Task: estimate the r2SCAN result for Ni3Ga5Ge (space group P3m1).
Answer: total magnetic moment per atom 0.00 μB per atom

Task: estimate the r²SCAN+rVV10 result for RbK2SnSb3 (space group Cm).
Answer: solar absorptivity of the opaque material 68 %, visible transmittance T_vis at a film thickness of 10 nm 42 %, hyperbolic window width 0.00 eV and mean ε2 over 800–2500 nm (interband only, no Drude term) 1.5